Computed values

When Cu2PdZn5 [No. 139] is calculated with DFT-r2SCAN, the cell volume (Z = 2) is 210.7 Å³ and the volume per atom is 13.17 Å³.
We ran DFT-r2SCAN on Ca2O6ScTa [No. 14] and found that its cell volume is 243.6 Å³, its number of atoms in the cell is 20 and its volume per atom is 12.18 Å³.
We ran DFT-PBEsol on Bi3In4Sb [No. 215] and found that its cell volume (Z = 1) is 296.8 Å³ and its volume per atom is 37.10 Å³.
We ran PET-OMat-S (machine-learned potential) on As3BiCd4K2Na2 [No. 107] and found that its cell volume is 687.1 Å³, its number of formula units Z is 2 and its volume per atom is 28.63 Å³.
When Mg6SnZn [No. 38] is calculated with DFT-r2SCAN, the cell volume (Z = 2) is 341.8 Å³ and the volume per atom is 21.36 Å³.
We ran DFT-PBEsol on Y2ScZn6Al6 [Fmmm] and found that its cell volume (60 atoms) is 1051 Å³.
We ran PET-OMat-S (machine-learned potential) on AgCdCuS2SnTe2 [No. 5] and found that its cell volume (16 atoms) is 445.7 Å³ and its volume per atom is 27.85 Å³.
When CaGa2N2 [No. 166] is calculated with DFT-HSE06, the cell volume (hexagonal axes, 15 atoms) is 198.2 Å³ and the volume per atom is 13.21 Å³.
We ran DFT-PBEsol on MoO6SbY [No. 29] and found that its cell volume (Z = 4) is 482.8 Å³ and its volume per atom is 13.41 Å³.
When orthorhombic PtSi [Pnma] is calculated with DFT-PBE, the cell volume is 123.1 Å³ and the number of atoms in the cell is 8.
When AtCl2Tl3 [No. 15] is calculated with r²SCAN+rVV10, the cell volume is 867.4 Å³ and the number of formula units Z is 4.
We ran DFT-r2SCAN on rock-salt HfC [Fm-3m] and found that its cell volume is 99.51 Å³ and its number of atoms in the cell is 8.
When Be5CuPt [No. 187] is calculated with DFT-r2SCAN, the cell volume (Z = 1) is 66.85 Å³ and the volume per atom is 9.550 Å³.
When AgO2Rb3STl2 [No. 115] is calculated with MS0, the cell volume (9 atoms) is 274.9 Å³ and the volume per atom is 30.54 Å³.
We ran OFR2 on Rh5V3 [No. 38] and found that its cell volume (16 atoms) is 213.1 Å³ and its volume per atom is 13.32 Å³.
We ran r²SCAN+D3(BJ) on Ga5AlP3N3 [P3m1] and found that its cell volume is 185.0 Å³ and its number of formula units Z is 1.
When columbite-type NiO6V2 is calculated with r²SCAN+U, the cell volume is 354.2 Å³, the number of formula units Z is 4 and the volume per atom is 9.840 Å³.
We ran rVV10 on IrTeBr [Pmmn] and found that its cell volume (Z = 2) is 158.7 Å³ and its volume per atom is 26.44 Å³.
When ordered SrCl1.5I0.5 [No. 187] is calculated with DFT-r2SCAN, the cell volume (6 atoms) is 259.4 Å³.
When BeCdSSe [No. 156] is calculated with PET-OMAD-S (machine-learned potential), the cell volume (Z = 1) is 82.33 Å³.
When Cs2PdSb2 [Cmcm] is calculated with DFT-PBE, the cell volume (20 atoms) is 823.6 Å³.
We ran r²SCAN+rVV10 on BeZn3Se4 [R3m] and found that its cell volume (hexagonal axes, Z = 3) is 506.4 Å³.
When HKO3Te [No. 2] is calculated with DFT-PBEsol, the cell volume is 192.4 Å³ and the number of atoms in the cell is 12.
We ran DFT-PBE on LuN2Sc [No. 123] and found that its cell volume (Z = 1) is 49.59 Å³ and its volume per atom is 12.40 Å³.